DFT results

compound & space group & method & unscreened plasma energy of the conduction electrons [eV] & lowest principal unscreened plasma frequency [eV] & ħω of the lowest plasmon [eV] & negative of the ratio of the real to the imaginary part of the permittivity at 633 nm & total solar absorptance of an opaque surface [%] & luminous transmittance T_lum for a 10 nm thin film [%] \\
\hline
tetragonal intermetallic Sr2Ir3InSn4 & #115 & r2SCAN & 4.17 & 2.70 & 13.30 & 0.13 & 41 & 33 \\